Formula, Symmetry, Theory, Result
Rb2Cd2PdBr8, C2/m, r2SCAN+rVV10, occupation n_4p per Rb atom 6.0; centre of gravity of the occupied Rb 4p states with respect to the top of the valence band -9.56 eV; occupation n_4d per Cd atom 10; centre of gravity of the occupied Cd 4d states with respect to the top of the valence band -7.67 eV; occupation n_4d per Pd atom 8.9; centre of gravity of the occupied Pd 4d states with respect to the top of the valence band -1.48 eV
monoclinic H8O8SnSr2, P2_1/c, r²SCAN, occupation n_5s per Sn atom 0.7; centre of gravity of the occupied Sn 5s states with respect to the top of the valence band -6.41 eV; occupation n_5p per Sn atom 1.0; centre of gravity of the occupied Sn 5p states with respect to the top of the valence band -3.80 eV; occupation n_2p per O atom 5.1; centre of gravity of the occupied O 2p states with respect to the top of the valence band -1.98 eV
Sr3Th3PuN8, R-3m, r²SCAN, occupation n_5f per Pu atom 4.9; centre of gravity of the occupied Pu 5f states with respect to the top of the valence band -1.59 eV; occupation n_2p per N atom 4.1; centre of gravity of the occupied N 2p states with respect to the top of the valence band -2.18 eV
trigonal F6KLiPd, P312, r²SCAN, occupation n_3p per K atom 6.0; centre of gravity of the occupied K 3p states with respect to the top of the valence band -9.78 eV; occupation n_4d per Pd atom 7.5; centre of gravity of the occupied Pd 4d states with respect to the top of the valence band -3.16 eV; occupation n_2p per F atom 5.6; centre of gravity of the occupied F 2p states with respect to the top of the valence band -2.43 eV
tetragonal Cu4Ge3SbSr2, P-4m2, r²SCAN, occupation n_3d per Cu atom 9.7; centre of gravity of the occupied Cu 3d states with respect to the Fermi energy -3.27 eV; occupation n_4s per Ge atom 1.7; centre of gravity of the occupied Ge 4s states with respect to the Fermi energy -8.40 eV; occupation n_4p per Ge atom 3.5; centre of gravity of the occupied Ge 4p states with respect to the Fermi energy -2.73 eV
Ca2Pd5Al2Sn, P4/mbm, r²SCAN, occupation n_5p per Sn atom 2.9; centre of gravity of the occupied Sn 5p states with respect to the Fermi energy -3.18 eV
orthorhombic AsLa3Te6, Cmc2_1, r2SCAN+rVV10, occupation n_4p per As atom 2.9; centre of gravity of the occupied As 4p states with respect to the top of the valence band -3.83 eV; occupation n_5s per Te atom 1.7; centre of gravity of the occupied Te 5s states with respect to the top of the valence band -10.32 eV; occupation n_5p per Te atom 4.5; centre of gravity of the occupied Te 5p states with respect to the top of the valence band -1.91 eV
orthorhombic GeMgNi, Pnma, r²SCAN, occupation n_3d per Ni atom 9.0; centre of gravity of the occupied Ni 3d states with respect to the Fermi energy -2.26 eV; occupation n_4s per Ge atom 1.6; centre of gravity of the occupied Ge 4s states with respect to the Fermi energy -9.35 eV; occupation n_4p per Ge atom 3.7; centre of gravity of the occupied Ge 4p states with respect to the Fermi energy -3.68 eV
tetragonal BaGa2RuZn, P4/mmm, r²SCAN, occupation n_5p per Ba atom 5.9; centre of gravity of the occupied Ba 5p states with respect to the Fermi energy -14.13 eV; occupation n_4d per Ru atom 7.7; centre of gravity of the occupied Ru 4d states with respect to the Fermi energy -2.52 eV; occupation n_3d per Zn atom 10; centre of gravity of the occupied Zn 3d states with respect to the Fermi energy -7.17 eV
Sr2Pt4AuSi3, P-4m2, r²SCAN, occupation n_5d per Pt atom 9.1; centre of gravity of the occupied Pt 5d states with respect to the Fermi energy -3.81 eV; occupation n_5d per Au atom 9.7; centre of gravity of the occupied Au 5d states with respect to the Fermi energy -4.65 eV; occupation n_3p per Si atom 3.0; centre of gravity of the occupied Si 3p states with respect to the Fermi energy -3.90 eV
AcAg2BS4, I222, r²SCAN, occupation n_3p per S atom 4.6; centre of gravity of the occupied S 3p states with respect to the top of the valence band -4.16 eV
orthorhombic MoVW2, Immm, r²SCAN, occupation n_3d per V atom 3.8; centre of gravity of the occupied V 3d states with respect to the Fermi energy -1.82 eV; occupation n_5d per W atom 5.0; centre of gravity of the occupied W 5d states with respect to the Fermi energy -2.77 eV; occupation n_4d per Mo atom 5.3; centre of gravity of the occupied Mo 4d states with respect to the Fermi energy -2.57 eV
trigonal Cl3IMg2, P-3m1, r2SCAN+rVV10, occupation n_5p per I atom 5.6; centre of gravity of the occupied I 5p states with respect to the top of the valence band -0.61 eV; occupation n_3p per Cl atom 5.7; centre of gravity of the occupied Cl 3p states with respect to the top of the valence band -2.38 eV
monoclinic CsC6HO4Cl2·2H2O, P2_1/c, r2SCAN+rVV10, occupation n_5p per Cs atom 6.0; centre of gravity of the occupied Cs 5p states with respect to the top of the valence band -6.78 eV; occupation n_1s per H atom 0.4; centre of gravity of the occupied H 1s states with respect to the top of the valence band -8.06 eV; occupation n_2p per C atom 2.2; centre of gravity of the occupied C 2p states with respect to the top of the valence band -5.95 eV
Ba2YCr3O7, Pmmm, r2SCAN+U, occupation n_2p per O atom 5.1; centre of gravity of the occupied O 2p states with respect to the top of the valence band -3.93 eV
triclinic C16H22CuN4O10, P-1, r2SCAN+rVV10, occupation n_2p per C atom 2.5; centre of gravity of the occupied C 2p states with respect to the top of the valence band -5.64 eV; occupation n_2p per O atom 4.8; centre of gravity of the occupied O 2p states with respect to the top of the valence band -3.77 eV
Pd2MnGa, I4/mmm, r²SCAN, occupation n_4d per Pd atom 9.3; centre of gravity of the occupied Pd 4d states with respect to the Fermi energy -3.66 eV; occupation n_3d per Mn atom 5.4; centre of gravity of the occupied Mn 3d states with respect to the Fermi energy -3.42 eV; occupation n_4s per Ga atom 1.2; centre of gravity of the occupied Ga 4s states with respect to the Fermi energy -7.26 eV
orthorhombic CuLa2Pd2, Immm, r²SCAN, occupation n_5d per La atom 2.2; centre of gravity of the occupied La 5d states with respect to the Fermi energy -2.22 eV; occupation n_4f per La atom 0.2; centre of gravity of the occupied La 4f states with respect to the Fermi energy -2.29 eV; occupation n_4d per Pd atom 9.2; centre of gravity of the occupied Pd 4d states with respect to the Fermi energy -3.42 eV
Ni8Ir, I4/mmm, r²SCAN, occupation n_3d per Ni atom 8.8; centre of gravity of the occupied Ni 3d states with respect to the Fermi energy -2.41 eV; occupation n_5d per Ir atom 8.1; centre of gravity of the occupied Ir 5d states with respect to the Fermi energy -3.80 eV
orthorhombic Ge5Ta2Ti4, Ibam, r²SCAN, occupation n_4p per Ge atom 3.0; centre of gravity of the occupied Ge 4p states with respect to the Fermi energy -3.50 eV
ThIr2Ge2, P4/nmm, r²SCAN, occupation n_6d per Th atom 2.7; centre of gravity of the occupied Th 6d states with respect to the Fermi energy -3.02 eV; occupation n_5f per Th atom 0.6; centre of gravity of the occupied Th 5f states with respect to the Fermi energy -2.09 eV; occupation n_5d per Ir atom 8.0; centre of gravity of the occupied Ir 5d states with respect to the Fermi energy -3.25 eV
YZn2In, Pmma, r²SCAN, occupation n_5p per In atom 2.7; centre of gravity of the occupied In 5p states with respect to the Fermi energy -2.94 eV
tetragonal Cu4Ga2MgZn, P4/mmm, r²SCAN, occupation n_4p per Ga atom 3.3; centre of gravity of the occupied Ga 4p states with respect to the Fermi energy -3.79 eV
tetragonal Ag2CuS4Sb, I-42m, r²SCAN, occupation n_5p per Sb atom 2.4; occupation n_3p per S atom 4.8; centre of gravity of the occupied S 3p states with respect to the Fermi energy -3.72 eV
tetragonal Bi2Nb2O9Pb, -, r²SCAN, occupation n_6s per Pb atom 1.9; centre of gravity of the occupied Pb 6s states with respect to the top of the valence band -5.53 eV; occupation n_6p per Pb atom 0.8; centre of gravity of the occupied Pb 6p states with respect to the top of the valence band -3.54 eV; occupation n_6s per Bi atom 1.8; centre of gravity of the occupied Bi 6s states with respect to the top of the valence band -9.31 eV
Sc3GaS, Pnma, r²SCAN, occupation n_3p per S atom 4.6; centre of gravity of the occupied S 3p states with respect to the Fermi energy -5.49 eV
Sc4Ga2Al5, P2/m, r²SCAN, occupation n_3p per Al atom 2.3; centre of gravity of the occupied Al 3p states with respect to the Fermi energy -2.75 eV
orthorhombic Au2In3Mg8, Cmmm, r²SCAN, occupation n_5d per Au atom 9.8; centre of gravity of the occupied Au 5d states with respect to the Fermi energy -5.26 eV; occupation n_5s per In atom 1.5; centre of gravity of the occupied In 5s states with respect to the Fermi energy -5.51 eV; occupation n_5p per In atom 3.1; centre of gravity of the occupied In 5p states with respect to the Fermi energy -2.56 eV
tetragonal Ga4NbTi2, I4/mmm, r²SCAN, occupation n_4p per Ga atom 2.3; centre of gravity of the occupied Ga 4p states with respect to the Fermi energy -3.42 eV
hexagonal CoSc3Sn, P6_3/mmc, r²SCAN, occupation n_3d per Sc atom 1.9; centre of gravity of the occupied Sc 3d states with respect to the Fermi energy -1.80 eV; occupation n_3d per Co atom 8.0; centre of gravity of the occupied Co 3d states with respect to the Fermi energy -2.10 eV; occupation n_5s per Sn atom 1.5; centre of gravity of the occupied Sn 5s states with respect to the Fermi energy -7.62 eV
CoNi3Pt12, P4/mmm, r²SCAN, occupation n_3d per Co atom 7.5; centre of gravity of the occupied Co 3d states with respect to the Fermi energy -2.82 eV; occupation n_3d per Ni atom 8.7; centre of gravity of the occupied Ni 3d states with respect to the Fermi energy -2.08 eV; occupation n_5d per Pt atom 8.9; centre of gravity of the occupied Pt 5d states with respect to the Fermi energy -3.63 eV
C4H8Cl3NO, Cc, r2SCAN+rVV10, occupation n_2p per N atom 2.9; centre of gravity of the occupied N 2p states with respect to the top of the valence band -3.93 eV; occupation n_3p per Cl atom 5.1; centre of gravity of the occupied Cl 3p states with respect to the top of the valence band -3.03 eV